1. Ni2In-type MnFeGe (P63/mmc): DFT (PBEsol) unit-cell volume (Z = 2) 70.15 Å³
2. Y<sub>3</sub>PSb<sub>2</sub> (I4/mmm, No. 139): DFT (PBEsol) conventional cell volume 316.8 Å³, number of atoms in the cell 12
3. V<sub>3</sub>CrC<sub>4</sub> (P4/mmm, No. 123): MACE-MPA-0 (machine-learned potential) unit cell volume 70.19 Å³, number of formula units Z 1
4. cubic diamond (C): r²SCAN+D4 unit cell volume (8 atoms) 44.91 Å³, volume per atom 5.614 Å³
5. Bi<sub>2</sub>AlTe<sub>2</sub>BrCl<sub>4</sub> (C2/c, No. 15): r²SCAN+D4 volume of the conventional unit cell 2422 Å³, number of atoms in the cell 80
6. WCu<sub>2</sub>Ag (P4/mmm, No. 123): r²SCAN+SOC conventional cell volume 56.09 Å³, number of atoms in the cell 4, volume per atom 14.02 Å³
7. MnFePdNi (Pmmm, No. 47): DFT (PBEsol) unit cell volume 49.67 Å³, number of formula units Z 1
8. HfTaGe (Ima2, No. 46): DFT (PBEsol) volume of the conventional unit cell 210.1 Å³, number of atoms in the cell 12